KZnPdCl6 (C2, monoclinic) | HSE06 | sizes of the largest moments within atomic spheres (Pd): 0.56 μB | sizes of the largest moments within atomic spheres (Cl): 0.13 μB
iron(II) dihydrogen diphosphate (C2/c, monoclinic) | HSE06 | sizes of the largest moments within atomic spheres (Fe): 3.43 μB
GaCrF3 (P-1) | HSE06 | sizes of the largest moments within atomic spheres (Cr): 2.94 μB
CePaSi2O8 (I-4m2, tetragonal) | HSE06 | sizes of the largest moments within atomic spheres (Ce): 0.93 μB